{"compound": "magnesium diselenite", "space_group": "#60", "system": "native magnesium interstitial", "method": "r2SCAN with HSE06 band edges", "remark": "further charges may be stable", "300 K emission peak width (FWHM) for capture of a CBM electron by the +1 charge state [eV]": 0.70}